Simulation summary

When (C2H6O)(Cl2) in P2/c, #13 is calculated with r2SCAN+D4, the cell volume V (22 atoms) is 263.3 Å³ and the volume per atom is 11.97 Å³.
We ran r²SCAN on MgIn2SnAs4 in C2, #5 and found that its cell volume V is 448.3 Å³ and its number of atoms in the cell is 16.